Simulation summary

[r²SCAN+rVV10] orthorhombic GaO2H(100) deposited on bixbyite Gd2O3(110): work of separation = 1.05 J/m², shortest distance across = 1.02 Å, interface dipole = 1.69 eV